Within DFT (r2SCAN), monoclinic PtRh$_{2}$Ta$_{2}$ (C2/m) is found to have a Re(ε) at 633 nm of 3.9 and an imaginary permittivity ε″ at 633 nm of 29.
hexagonal Rh$_{6}$Si$_{4}$Sr (P-6m2) was studied in DFT (r2SCAN), where its Re(ε) at 633 nm equals 4.1 and its imaginary permittivity ε″ at 633 nm equals 23.
monoclinic ordered Ta$_{0.5}$Nb$_{0.5}$Ge$_{2}$ (C2/m) was studied in DFT (r2SCAN), where its Re(ε) at 633 nm equals 6.9 and its imaginary permittivity ε″ at 633 nm equals 23.
Within DFT (r2SCAN), orthorhombic AsBiNi (Pmn2$_{1}$) is found to have a Re(ε) at 633 nm of -6.2 and an imaginary permittivity ε″ at 633 nm of 31.
Within DFT (r2SCAN), hexagonal AuInSc (P-62c) is found to have a Re(ε) at 633 nm of 0.44 and an imaginary permittivity ε″ at 633 nm of 26.
Within DFT (r2SCAN), orthorhombic CuNb$_{3}$Rh$_{4}$ (Pmma) is found to have a Re(ε) at 633 nm of -0.33 and an imaginary permittivity ε″ at 633 nm of 33.
orthorhombic CInNb$_{3}$ (Cmcm) was studied in DFT (r2SCAN), where its Re(ε) at 633 nm equals 2.9 and its imaginary permittivity ε″ at 633 nm equals 21.
Within r2SCAN+rVV10, trigonal TaTe$_{4}$Ti (P-3m1) is found to have a Re(ε) at 633 nm of 3.9 and an imaginary permittivity ε″ at 633 nm of 6.9.
tetragonal BaCu$_{2}$GaSn (P4/nmm) was studied in DFT (r2SCAN), where its Re(ε) at 633 nm equals -10 and its imaginary permittivity ε″ at 633 nm equals 16.
Ti2VAuN (P4/mmm) was studied in DFT (r2SCAN), where its Re(ε) at 633 nm equals 9.4 and its imaginary permittivity ε″ at 633 nm equals 25.
Within DFT (r2SCAN), orthorhombic Ag$_{6}$CuZn$_{5}$ (Immm) is found to have a Re(ε) at 633 nm of -14 and an imaginary permittivity ε″ at 633 nm of 4.2.
Within DFT (r2SCAN), Au5In6 (C2/m) is found to have a Re(ε) at 633 nm of -23 and an imaginary permittivity ε″ at 633 nm of 18.
Sc8PTe3S3 (R-3m) was studied in DFT (r2SCAN), where its Re(ε) at 633 nm equals 2.2 and its imaginary permittivity ε″ at 633 nm equals 11.
orthorhombic MgNY$_{3}$ (Cmmm) was studied in DFT (r2SCAN), where its Re(ε) at 633 nm equals 5.2 and its imaginary permittivity ε″ at 633 nm equals 16.
rhombohedral P$_{3}$TlZn$_{4}$ (R-3m) was studied in DFT (r2SCAN), where its Re(ε) at 633 nm equals 17 and its imaginary permittivity ε″ at 633 nm equals 2.7.
Within DFT (r2SCAN), CoNi (I41/amd) is found to have a Re(ε) at 633 nm of -8.7 and an imaginary permittivity ε″ at 633 nm of 24.
Sr2Mg3Zn2 (C2/m) was studied in DFT (r2SCAN), where its Re(ε) at 633 nm equals -13 and its imaginary permittivity ε″ at 633 nm equals 11.
Within DFT (r2SCAN), CrCoGe (P63/mmc) is found to have a Re(ε) at 633 nm of 2.2 and an imaginary permittivity ε″ at 633 nm of 15.
Within DFT (r2SCAN), ZrTi7N8 (Fm-3m) is found to have a Re(ε) at 633 nm of -9.2 and an imaginary permittivity ε″ at 633 nm of 2.3.
La3Pt4Al2 (C2/m) was studied in DFT (r2SCAN), where its Re(ε) at 633 nm equals -5.0 and its imaginary permittivity ε″ at 633 nm equals 15.
CaZn4Ge3 (P4/mmm) was studied in DFT (r2SCAN), where its Re(ε) at 633 nm equals 8.4 and its imaginary permittivity ε″ at 633 nm equals 24.
Within DFT (r2SCAN), orthorhombic Pt$_{5}$Si$_{2}$Sr (Immm) is found to have a Re(ε) at 633 nm of -3.1 and an imaginary permittivity ε″ at 633 nm of 19.
Ga8Ge (Fmmm) was studied in DFT (r2SCAN), where its Re(ε) at 633 nm equals -46 and its imaginary permittivity ε″ at 633 nm equals 25.
trigonal Au$_{3}$Cu$_{8}$Sc (P3m1) was studied in DFT (r2SCAN), where its Re(ε) at 633 nm equals -7.3 and its imaginary permittivity ε″ at 633 nm equals 16.
Within DFT (r2SCAN), hexagonal CuGeHo (P6$_{3}$/mmc) is found to have a Re(ε) at 633 nm of -6.8 and an imaginary permittivity ε″ at 633 nm of 22.
Within DFT (r2SCAN), Pt5SiSb (P4/mmm) is found to have a Re(ε) at 633 nm of 3.2 and an imaginary permittivity ε″ at 633 nm of 28.
orthorhombic BaGe$_{2}$Ir (Cmcm) was studied in DFT (r2SCAN), where its Re(ε) at 633 nm equals 0.96 and its imaginary permittivity ε″ at 633 nm equals 11.
Within DFT (r2SCAN), orthorhombic CoGaMg (Imma) is found to have a Re(ε) at 633 nm of -5.2 and an imaginary permittivity ε″ at 633 nm of 21.
hexagonal Cu$_{4}$Ga$_{6}$Sr (P-6m2) was studied in DFT (r2SCAN), where its Re(ε) at 633 nm equals -17 and its imaginary permittivity ε″ at 633 nm equals 25.
orthorhombic NiPSc$_{2}$ (Amm2) was studied in DFT (r2SCAN), where its Re(ε) at 633 nm equals 5.1 and its imaginary permittivity ε″ at 633 nm equals 20.
Within r2SCAN+rVV10, YIn3Te4 (R-3m) is found to have a Re(ε) at 633 nm of 14 and an imaginary permittivity ε″ at 633 nm of 7.8.
Within DFT (r2SCAN), ScPt5Al2 (I4/mmm) is found to have a Re(ε) at 633 nm of 8.7 and an imaginary permittivity ε″ at 633 nm of 20.